Computed values

BaSi4O9 (P-6c2), N on O's site, site 6k at 0.4 0.26 0.25 by r2SCAN with HSE06 band edges -> (0/+) charge transition level below the CBM 5.88 eV, (-/0) charge transition level above the VBM 2.11 eV, (-/0) charge transition level below the CBM 4.08 eV
monoclinic indium monoselenide (C2/m, #12), Cl-for-Se substitution (Cl_Se) by HSE06 -> (0/+) charge transition level below the CBM 0.01 eV
YZnPO (R-3m, #166), vanadium-for-Zn substitution by r2SCAN with HSE06 band edges -> (+/2+) charge transition level below the CBM 2.04 eV, (0/+) charge transition level above the VBM 0.81 eV, (0/+) charge transition level below the CBM 1.24 eV, (-/0) charge transition level above the VBM 1.46 eV, (-/0) charge transition level below the CBM 0.58 eV
PoO2 (Fm-3m), Ta on Po's site by r2SCAN with HSE06 band edges (remark: further charges may be stable) -> (0/+) charge transition level below the CBM 0.00 eV